First-principles data

Within LDA, W4RbCsS12 (space group F-43m, #216) is found to have a cell volume V of 1868 Å³ and a number of formula units Z of 4.
Within HSEsol, klockmannite CuSe (space group P6_3/mmc, #194) is found to have a volume of the unit cell (12 atoms) of 233.6 Å³.
Within r2SCAN, Y4C (space group P-3m1, #164) is found to have a volume of the unit cell of 138.8 Å³ and a number of atoms in the cell of 5.
Within HSE06, Sc8Zr2ZnHg (space group I4/mmm) is found to have a cell volume of 561.5 Å³ and a number of formula units Z of 2.
Within r²SCAN+rVV10, InSe (space group Pnnm, #58) is found to have a unit cell volume of 212.1 Å³, a number of formula units Z of 4 and a volume per atom of 26.51 Å³.
PbHg2BeS4 (space group P-42m, #111) was studied in SCAN, where its cell volume (8 atoms) equals 192.6 Å³ and its volume per atom equals 24.08 Å³.
PdPt7GeSi7 (space group Pm, #6) was studied in SevenNet-0 (machine-learned potential), where its cell volume V (Z = 1) equals 249.8 Å³.
Within PBEsol, GaAu2 (space group P6_3/mmc, #194) is found to have a unit cell volume of 100.2 Å³ and a number of formula units Z of 2.
Within r²SCAN+D4, La2HPO2 (space group Cmcm, #63) is found to have a volume of the conventional unit cell (Z = 4) of 417.4 Å³.
MoBr3 (space group Pmmn, #59) was studied in SCAN, where its volume of the unit cell (Z = 4) equals 489.6 Å³.
Within LDA, InGaCr4C2 (space group P-6m2, #187) is found to have a unit cell volume (8 atoms) of 89.61 Å³.
CuAl (space group P4/mmm, #123) was studied in r2SCAN, where its conventional cell volume (2 atoms) equals 25.98 Å³.
Within r2SCAN, PbHgMgCa (space group F-43m, #216) is found to have a unit cell volume of 408.8 Å³ and a number of atoms in the cell of 16.
Pd2Lu2Sm (space group R3, #146) was studied in r2SCAN, where its unit cell volume (hexagonal axes, Z = 9) equals 1066 Å³.
Ga5InN5As (space group P3m1, #156) was studied in r²SCAN+rVV10, where its volume of the conventional unit cell equals 165.1 Å³ and its number of atoms in the cell equals 12.
Within PBEsol, Al3Co4Ta (space group P4/mmm, #123) is found to have a unit-cell volume of 94.73 Å³ and a number of formula units Z of 1.
Ga3InAs4 (space group Pm-3m, #221) was studied in GFN1-xTB (tight binding), where its unit cell volume equals 152.4 Å³ and its number of atoms in the cell equals 8.
Ge6TeSe5 (space group Cm, #8) was studied in SevenNet-0 (machine-learned potential), where its unit cell volume equals 606.5 Å³, its number of atoms in the cell equals 24 and its volume per atom equals 25.27 Å³.
Within HSE06, L12 Pd3La (space group Pm-3m, #221) is found to have a unit cell volume (4 atoms) of 74.04 Å³.
Within MACE-MPA-0+D3(BJ) (machine-learned potential), Cs3AsO4 (space group Imm2, #44) is found to have a unit cell volume (Z = 2) of 386.0 Å³.
Within LDA, Cu2YLaSb4 (space group P4mm, #99) is found to have a cell volume V of 181.2 Å³, a number of atoms in the cell of 8 and a volume per atom of 22.64 Å³.
Al3Pt4W (space group P4/mmm, #123) was studied in PET-OMat-S (machine-learned potential), where its conventional cell volume equals 119.0 Å³ and its number of atoms in the cell equals 8.
Within r2SCAN, Al3GaN4 (space group Pmn2_1, #31) is found to have a cell volume V of 170.2 Å³ and a number of formula units Z of 2.
Within PBE, HgMg6Te7 (space group R3m, #160) is found to have a cell volume (hexagonal axes, Z = 3) of 1461 Å³.
Mn3Sb(PO4)4 (space group Pm) was studied in r²SCAN+U, where its unit cell volume (24 atoms) equals 286.8 Å³.
AuSn2P2 (space group R-3m) was studied in r2SCAN, where its unit cell volume (hexagonal axes, Z = 3) equals 342.1 Å³.
Within r²SCAN+rVV10, Sc6As2S (space group P-62m, #189) is found to have a unit cell volume of 170.4 Å³, a number of atoms in the cell of 9 and a volume per atom of 18.93 Å³.
Nb2Hf3C5 (space group I4/mmm, #139) was studied in PET-MAD-S 1.6 (machine-learned potential), where its unit cell volume (20 atoms) equals 237.8 Å³.
AuY3C2 (space group P6_3/mmc, #194) was studied in r2SCAN, where its cell volume equals 232.8 Å³, its number of atoms in the cell equals 12 and its volume per atom equals 19.40 Å³.
Within r2SCAN, Sn3Ga3CaSr2H3 (space group R3, #146) is found to have a unit cell volume (hexagonal axes, 36 atoms) of 774.4 Å³.
LuAl2GaO6 (space group R3) was studied in SevenNet-l3i5 (machine-learned potential), where its unit-cell volume (hexagonal axes) equals 305.5 Å³, its number of atoms in the cell equals 30 and its volume per atom equals 10.18 Å³.
Within PBEsol, RuLa2Ba (space group R3m, #160) is found to have a unit cell volume (hexagonal axes) of 435.4 Å³ and a number of formula units Z of 3.